DFT results

[r2SCAN+rVV10] La3RuSb (No. 62): closest La–Ru contact distance = 2.46 Å, closest La–Sb contact distance = 3.37 Å
[PBE] Cs2MgSn3Se8 (No. 19): ΔE_f = -0.76 eV atom⁻¹